Simulation summary

LiCu4BiO4 [C2]
functional: PBEsol
conventional cell volume: 264.1 Å³
number of formula units Z: 2

SnGeSi6 [Pmm2]
functional: vdW-DF2
cell volume (8 atoms): 189.9 Å³

V₂Pt₃Zn [P4/mmm]
functional: PBEsol
cell volume V (6 atoms): 83.13 Å³

Cs₂AgPdCl₅ [P4/mmm]
functional: r2SCAN+rVV10
cell volume V (Z = 1): 261.0 Å³
volume per atom: 29.00 Å³